Calculations on KLiMnI4 in I-4, No. 82 with r2SCAN+U+rVV10 yield a mean spins with what they induce (Mn) of 5 μB.